Calculated properties

formula, space group, system, method, result
diamond cubic Si, Fd-3m, Bi on Si's site next to Ge on Si's site, r2SCAN, "lowest energy found relative to the nearest pair (charge +1, 3.85 Å apart) 0.04 eV; lowest energy found relative to the nearest pair (charge +1, 4.52 Å apart) 0.02 eV; lowest energy found relative to the nearest pair (charge +1, 5.45 Å apart) 0.03 eV"
wurtzite aluminium nitride, "P63mc, No. 186", germanium–silicon defect pair (Ge_Al–Si_Al), r2SCAN, "lowest energy found relative to the nearest pair (charge +2, 4.37 Å apart) -0.21 eV"
rutile tin(IV) oxide, "P42/mnm, No. 136", gallium–niobium defect pair (Ga_Sn–Nb_Sn), r2SCAN, "lowest energy found relative to the nearest pair (charge 0, 4.76 Å apart) 0.26 eV"
cubic indium monophosphide, "F-43m, No. 216", nitrogen–oxygen defect pair (N_P–O_P), r2SCAN, "lowest energy found relative to the nearest pair (charge +1, 5.91 Å apart) 0.00 eV"